bismuth(III) sulfate (C2/c) was studied in r2SCAN+rVV10, where its magnetic moment equals 0.00 μB/formula unit.

Within r2SCAN+U, RbFe(SeO$_{4}$)$_{2}$ (P321) is found to have a magnetic moment per formula unit of 5.00 μB.

Within r2SCAN+rVV10, PbThF$_{6}$ (I4$_{1}$/amd) is found to have a total magnetic moment of 0.00 μB per formula unit.

TiGeO$_{4}$ (P$\bar{4}$2$_{1}$m) was studied in r2SCAN, where its magnetic moment equals 0.00 μB/formula unit.

Sr$_{2}$PVO$_{6}$ (I4/mmm) was studied in r2SCAN, where its net moment per formula unit equals 0.00 μB.

K₂HgSnTe₄ (I-42m) was studied in r2SCAN+rVV10, where its total magnetic moment equals 0.00 μB per formula unit.

Li$_{2}$NbF$_{6}$ (P$\bar{3}$1m) was studied in r2SCAN, where its net magnetic moment equals 1.00 μB/formula unit.

Within r2SCAN, HfPt5Si (P4/mmm) is found to have a magnetic moment of 0.00 μB per formula unit.

Within r2SCAN, Be$_{2}$Si$_{5}$N$_{8}$ (P$\bar{4}$2m) is found to have a net moment of 0.00 μB/formula unit.

Within BEEF-vdW, LaY$_{2}$Fe$_{9}$ (R$\bar{3}$m) is found to have a total spin moment per formula unit of 18.12 μB.

Within r2SCAN, W10Re2GeSi (Pmma) is found to have a magnetic moment per formula unit of 0.00 μB.

Nb4FeGe (P4/mcc) was studied in r2SCAN, where its total spin moment equals 0.00 μB per formula unit.

LaY$_{5}$Cu$_{4}$ (P4/mmm) was studied in r2SCAN, where its total spin moment per formula unit equals 0.00 μB.

IrZn$_{2}$ (Cmmm) was studied in r2SCAN+rVV10, where its net magnetic moment equals 0.00 μB per formula unit.

Within r2SCAN, Cr3MnB2 (Fmm2) is found to have a total magnetic moment of 1.51 μB/formula unit.

Within r2SCAN, Y$_{6}$IrSn$_{2}$ (P$\bar{6}$2m) is found to have a total magnetic moment of 1.74 μB per formula unit.